Calculated properties

At the r²SCAN+U level, NiCdF5 (C2/c) shows a ρ_calc of 4.93 g/cm^3.
At the r²SCAN level, Cu3Ni4Y12 (Immm) shows a ρ_calc of 5.45 g/cm^3, a cohesive energy per atom of 4.39 eV/atom and a density of states at the Fermi level of 1.118 per eV per atom.